{"compound": "double perovskite NaLa₂RuO₆", "method": "DFT (r2SCAN)", "average spin moment per Ru atom including induced moments [μB]": 3}
{"compound": "Ta₂Ni₃Ge", "space_group": "P6₃/mmc, #194", "method": "DFT (r2SCAN)", "average spin moment per Ta atom including induced moments [μB]": 0.67, "average spin moment per Ni atom including induced moments [μB]": 0.55}
{"compound": "EuI₂·2H₂O", "space_group": "C2/c, #15", "method": "r²SCAN+U", "average spin moment per Eu atom including induced moments [μB]": 6.99}
{"compound": "NaCr(CO₃)(PO₄)", "space_group": "P2₁, #4", "method": "r²SCAN+U", "average spin moment per Cr atom including induced moments [μB]": 2}